{"compound": "Nb2Cu3", "space_group": "Immm, orthorhombic", "method": "SevenNet-0 (machine-learned potential)", "cell volume V (10 atoms) [Å³]": 146.2}
{"compound": "Sr3SnI2", "space_group": "C2/c, monoclinic", "method": "r2SCAN+rVV10", "unit cell volume (24 atoms) [Å³]": 949.0, "volume per atom [Å³]": 39.54}
{"compound": "WTi5N3", "space_group": "P3m1, trigonal", "method": "HSE06", "volume of the conventional unit cell (Z = 1) [Å³]": 109.6}
{"compound": "Zr2V2CuAg3Ga8", "space_group": "Fmm2", "method": "PBEsol", "cell volume V [Å³]": 1020, "number of formula units Z": 4}
{"compound": "PdPbI6", "space_group": "R-3m, rhombohedral", "method": "r2SCAN-L", "unit-cell volume (hexagonal axes, Z = 3) [Å³]": 1032, "volume per atom [Å³]": 43.00}
{"compound": "HfTiC2", "space_group": "R-3m, rhombohedral", "method": "r2SCAN", "unit cell volume (hexagonal axes) [Å³]": 136.0, "number of formula units Z": 3}
{"compound": "Zn3BeS4", "space_group": "I-42m", "method": "HSEsol", "volume of the conventional unit cell [Å³]": 285.6, "number of atoms in the cell": 16}
{"compound": "La4P2Se3", "space_group": "P-6m2", "method": "MACE-MPA-0 (machine-learned potential)", "volume of the unit cell [Å³]": 287.1, "number of atoms in the cell": 9, "volume per atom [Å³]": 31.89}
{"compound": "FePdSb4", "space_group": "P2_1/c, monoclinic", "method": "r2SCAN+rVV10", "volume of the conventional unit cell (12 atoms) [Å³]": 258.3, "volume per atom [Å³]": 21.52}
{"compound": "shandite Rh3Sn2S2", "method": "PBE", "cell volume (hexagonal axes) [Å³]": 381.9, "number of atoms in the cell": 21}
{"compound": "Cu2As3P", "space_group": "P-1", "method": "r2SCAN", "cell volume (12 atoms) [Å³]": 223.2, "volume per atom [Å³]": 18.60}
{"compound": "Sb4SeTe5", "space_group": "Imm2, orthorhombic", "method": "PBEsol", "volume of the conventional unit cell [Å³]": 594.8, "number of formula units Z": 2}